DFT results

DFT (LDA) predicts that K<sub>2</sub>SnCd<sub>2</sub>Te<sub>4</sub> (C2/m, #12) has a conventional cell volume of 579.7 Å³ and a number of formula units Z of 2.
SOGGA11 predicts that Ti<sub>6</sub>ZnBi<sub>2</sub> (P-62m, #189) has a cell volume (Z = 1) of 177.7 Å³ and a volume per atom of 19.74 Å³.
N12 gives LaIr<sub>3</sub>Ni<sub>2</sub> (P6/mmm, #191) a volume of the conventional unit cell (6 atoms) of 95.77 Å³ and a volume per atom of 15.96 Å³.
rev-vdW-DF2 gives Ge<sub>2</sub>NI (Pmn2<sub>1</sub>, #31) a unit cell volume (8 atoms) of 186.5 Å³ and a volume per atom of 23.31 Å³.
DFT-PBEsol predicts that NiAg2Sn3 (P3m1) has a unit cell volume (Z = 1) of 121.9 Å³.
revPBE+D3 gives tetragonal cesium superoxide a unit cell volume of 150.2 Å³ and a number of formula units Z of 2.
hybrid DFT (HSE06) gives Hf3N4 (C2/m) a conventional cell volume (Z = 2) of 184.0 Å³ and a volume per atom of 13.14 Å³.
hybrid DFT (HSE06) gives Ta4NbC5 (I4/m) a unit cell volume of 220.3 Å³ and a number of atoms in the cell of 20.
DFT (r2SCAN) predicts that Tl4TiO4 (P21/m) has a cell volume of 1557 Å³ and a number of formula units Z of 8.
MACE-MPA-0 (machine-learned potential) gives ordered SrMg<sub>0.8</sub>Zn<sub>0.2</sub> (P4/mmm, #123) a unit cell volume (10 atoms) of 352.9 Å³.
DFT (r2SCAN) gives rock-salt ScP (Fm-3m) a unit cell volume (8 atoms) of 150.4 Å³.
r2SCAN+SOC predicts that CoPtSi<sub>4</sub> (R-3m, #166) has a conventional cell volume (hexagonal axes) of 253.7 Å³ and a number of formula units Z of 3.
DFT-PBEsol predicts that Pb6CdS7 (I4/mmm) has a cell volume of 699.9 Å³ and a number of atoms in the cell of 28.
r2SCAN0 gives Ba<sub>4</sub>Hg<sub>2</sub>BiAsSb<sub>2</sub> (Pm, #6) a conventional cell volume (Z = 1) of 366.3 Å³.
r2SCAN+rVV10 gives LaPdBi<sub>2</sub> (P4/nmm, #129) a unit cell volume of 216.7 Å³ and a number of atoms in the cell of 8.
DFT-PBEsol gives RuCuAl<sub>4</sub> (R-3m, #166) a volume of the conventional unit cell (hexagonal axes, 18 atoms) of 291.7 Å³ and a volume per atom of 16.20 Å³.